First-principles data

r2SCAN meta-GGA predicts that CeHf$_{3}$O$_{8}$ (P1, No. 1) (at 600 K) has an a-axis phonon thermal conductivity κ$_{ph}$ of 2.8 W m⁻¹ K⁻¹, a κ$_{L}$ along b of 3.0 W m⁻¹ K⁻¹ and a lattice thermal conductivity κ$_{l}$ in the c direction of 2.8 W m⁻¹ K⁻¹.